Simulation summary

crystal & symmetry & system & functional & remark & result \\
\hline
C26H39Cl2DyN2O4 & C2, monoclinic & - & DFT-HSE06 & 4f levels left out & calculated E$_g$ 4.02 eV \\
tetragonal MgZn$_{12}$ intermetallic & I4/mmm, No. 139 & - & DFT-r2SCAN & - & V$_{zz}$ at the Mg nucleus 0.01 ×10²¹ V/m² \\
hexagonal calcium lanthanum nickel carbide CaLaNi$_8$C$_2$ & P6/mmm, No. 191 & - & DFT-r2SCAN & - & modulus of elasticity in shear 55.7 GPa; elastic modulus 149 GPa; Poisson's ratio σ 0.34; ρ 7.58 g/cm³; K 157 GPa; universal anisotropy 0.73 \\
rhombohedral CsCd$_2$BO$_3$Cl$_2$ & R32, No. 155 & - & DFT-PBEsol & - & V/N 26.4 Å3/atom \\
orthorhombic cesium gadolinium manganese selenide CsGdMnSe$_3$ & Cmcm, No. 63 & T = 600 K & r2SCAN+rVV10 & - & phonon frequency below which 50% of the heat is carried for a grain size of 100 nm 46 1/cm; phonon frequency below which 90% of the heat is carried for a grain size of 100 nm 136 1/cm \\
monoclinic scandium hafnium nitride ScHf$_5$N$_4$ & C2/m, No. 12 & - & DFT (LDA) & - & ρ 12.42 g/cm³; formation energy with respect to competing phases 58 meV atom⁻¹; N(E$_F$) 0.44 per eV per atom \\
rhombohedral YScMg$_2$Au$_4$ intermetallic & R$\bar{3}$m, No. 166 & - & DFT-r2SCAN & - & CIELAB lightness L* 77; CIELAB a* (+ red, − green) 9; b* value 7; CIE 1976 a,b chroma 12 \\
triclinic C$_{12}$H$_{17}$BrO$_2$ & P$\bar{1}$, No. 2 & - & DFT-HSE06 & - & calculated min. direct gap 4.43 eV; calculated electronic band gap E$_g$ with SOC included 4.43 eV \\